Crystal  Symmetry  Theory  Average high-frequency dielectric constant  Direction-averaged n(0)  Birefringence (ne − no)
ordered Cd0.25Zn0.75S  R3m  r2SCAN+D3(BJ)-ATM  5.454  2.336  0.041